[LDA] RbTaF6 (space group No. 225): computed band gap = 6.59 eV
[HSE06] Ba6ZnCo5Si6O24 (space group P1): computed band gap = 4.43 eV
[HSE06] ZnInON (space group No. 29): computed band gap = 1.37 eV
[HSE06] K3Sm2HoTe6 (space group No. 12) (remark: 4f levels left out): computed band gap = 1.88 eV
[revM06] Cd3Zn3TeS3Se2 (space group No. 8): computed band gap = 3.11 eV
[r2SCAN+rVV10] RbK2SbCl6 (space group No. 146): computed band gap = 3.95 eV
[HSE06] KNpPuCl6 (space group No. 163): computed band gap = 1.41 eV
[PBEsol+SOC] α-Co (space group No. 194), spins up-down-up-down: computed band gap = 0.00 eV; vs observed: Co (P63/mmc): band gap = 0 eV (a metal, no gap)